DFT results

crystal & space group & theory & shear modulus [GPa] & elastic modulus (E) [GPa] & Poisson coefficient & calculated density [g/cc] & bulk modulus (K) [GPa] & universal anisotropy index A^U & measured \\
\hline
Ti2Rh3Cu & P-3m1, #164 & r2SCAN meta-GGA & 69.3 & 188 & 0.35 & 9.31 & 214 & 0.95 & - \\
SiSeS & Ima2, #46 & r2SCAN+rVV10 & 7.5 & 19.3 & 0.30 & 2.93 & 11.8 & 17 & SiSeS (phase not stated): density 2.63 g/cm³ (orthorhombic, shock-synthesised) \\